Computed values

According to r2SCAN+U, orthorhombic CaYMn2O6 (space group Pmn21) (remark: metallic, and in good metals electrons carry most of the heat) has a B/G of 2.39, a longitudinal speed of sound of 7.52 km/s, a transverse acoustic velocity of 3.90 km/s, a v_m of 4.36 km/s, a T_D of 588 K and a minimum lattice thermal conductivity of 1.7 W/m·K.